Compound & Space group & Case & Method & Result \\
\hline
LaMgPt$_{4}$ & F-43m, cubic & - & r2SCAN & formation energy -0.96 eV per atom \\
Sc$_{5}$Rh$_{6}$Au & Immm, orthorhombic & - & r2SCAN & states at the Fermi level 0.33 per eV per atom \\
BaSc$_{2}$Sb$_{2}$O & P4/mmm, tetragonal & - & r2SCAN+rVV10 & resistivity times mean free path along worst axis 89.6 ×10⁻¹⁶ Ω m² \\
Fe$_{4}$Ni$_{3}$ & P6/mmm, hexagonal & - & r2SCAN & plasma frequency 5.69 eV; rms Fermi velocity 5.51 ×10⁵ m/s; resistivity times mean free path 10.6 ×10⁻¹⁶ Ω m²; lowest plasma frequency 5.63 eV; highest plasma frequency 5.82 eV; resistivity times mean free path along best axis 8.81 ×10⁻¹⁶ Ω m² \\
La2PtAuGa4Al8 & I4/mmm & - & PET-OMat-S (machine-learned potential) & formation energy -0.58 eV per atom \\
AuSb & I4/mmm & - & PBEsol & density of states within about 0.2 eV of the Fermi level 0.501 states/eV per atom; mean Fermi velocity 10.88 10⁵ m/s; Drude plasma energy (mean over directions) 9.420 eV; Drude plasma energy (in the basal plane) 9.225 eV; Drude plasma energy (along c) 9.799 eV; resistivity times mean free path, ρλ (mean over directions) 7.087 10⁻¹⁶ Ω m² \\
body-centered tetragonal In (101) on a cubic LaB$_{6}$ (111) substrate, coincidence cell 2 & - & - & r2SCAN+rVV10 & work of separation 0.960 J/m²; shortest distance across 2.44 Å; contact potential 0.129 eV \\
Zr$_{2}$NbSnS$_{6}$Te$_{2}$ & Cm, monoclinic & - & r2SCAN+D3(BJ) & formation energy -1.14 eV per atom \\
Cs$_{3}$CdCl$_{5}$ & I4/mcm, tetragonal & electrons & r2SCAN+SOC & Seebeck coefficient at 600 K (doping 1e+18 per cm³) -512 μV/K; Seebeck coefficient at 600 K (doping 1e+19 per cm³) -316 μV/K; Seebeck coefficient at 600 K (doping 1e+20 per cm³) -139 μV/K; Seebeck coefficient at 600 K (doping 1e+21 per cm³) -17 μV/K \\
KNa$_{5}$(O$_{2}$)$_{3}$ & Amm2, orthorhombic & - & r2SCAN & electronic permittivity by r2SCAN 2.40 \\
Rb$_{3}$CmBr$_{6}$ & P2$_{1}$/c, monoclinic & - & r2SCAN+rVV10 & electrons per atom (filled shells, Rb 4p) 6.0; band centre from the valence band top (filled shells, Rb 4p) -9.11 eV; electrons per atom (filled shells, Cm 6d) 1.8; electrons per atom (filled shells, Cm 5f) 7.1; band centre from the valence band top (filled shells, Cm 5f) -1.62 eV; electrons per atom (filled shells, Br 4p) 5.6 \\
Hf$_{2}$Zr$_{7}$ & P-62m, hexagonal & - & PET-OMat-S (machine-learned potential) & volume 23.1 Å³ per atom \\
HgThCl$_{6}$ & R-3, rhombohedral & - & r2SCAN+rVV10 shifted to the HSE06 gap & onset of direct absorption at 1 per μm 4.12 eV; theoretical onset above band gap 0.13 eV; onset of direct absorption at 10 per μm 4.65 eV; direct absorption at 589 nm 0.00 per μm; efficiency of an ideal solar cell 0.5 μm thick by direct absorption 0.0 % \\
In$_{3}$NpBr$_{7}$ & Cm, monoclinic & - & r2SCAN+rVV10 & energy above hull 120 meV/atom; cohesive energy 3.23 eV/atom; density 5.08 g/cm³; formation energy with spin-orbit coupling -1.110 eV/atom \\
clinopyroxene CaMgGe$_{2}$O$_{6}$ & - & - & HSE06 & theoretical band gap 4.56 eV \\
Pb$_{3}$ZrTi$_{2}$O$_{9}$ & Cm, monoclinic & - & r2SCAN & bulk modulus 86 GPa \\